Calculations on rhombohedral MgCsF3 in R-3m, no. 166 with DFT-HSE06 yield a unit-cell volume (hexagonal axes) of 740.7 Å³ and a number of formula units Z of 9.